First-principles data

Within r²SCAN+U+rVV10, FeZrF7 (#4) is found to have a unit cell volume (18 atoms) of 223.9 Å³ and a volume per atom of 12.44 Å³.
Within BEEF-vdW, Pt5CuP (#123) is found to have a unit cell volume (Z = 1) of 108.0 Å³.
WSnS2Se2 (#156) was studied in rev-vdW-DF2, where its unit cell volume equals 131.8 Å³, its number of formula units Z equals 1 and its volume per atom equals 21.97 Å³.
Within r²SCAN+rVV10, Np2C (#166) is found to have a unit cell volume (hexagonal axes) of 137.4 Å³ and a number of formula units Z of 3.
Ag2CdSiSe2S2 (#7) was studied in DFT-HSE06, where its unit cell volume (Z = 2) equals 388.0 Å³ and its volume per atom equals 24.25 Å³.
Within PET-OMAD-S (machine-learned potential), BiSbSe3 (#160) is found to have a unit cell volume (hexagonal axes, 15 atoms) of 383.8 Å³.
FePtGe2 (#4) was studied in DFT-PBE, where its unit cell volume equals 120.0 Å³ and its number of atoms in the cell equals 8.
CaMnO2 (R-3m) was studied in r²SCAN+U, where its unit cell volume (hexagonal axes) equals 147.2 Å³, its number of formula units Z equals 3 and its volume per atom equals 12.27 Å³.